With r2SCAN, we obtain for Rh2 Ru1 Sc3 [P3̄m1, #164] (remark: doubtful: it includes the strain energy of another functional's geometry) an energy relative to the composition-weighted average of ScRh and ScRu in their Pm3̄m forms of -34.91 meV atom⁻¹.